Calculated properties

r²SCAN predicts that LiPd in P-6m2 has a mean on site force constant (Li) of 49 N/m and a mean on site force constant (Pd) of 111 N/m.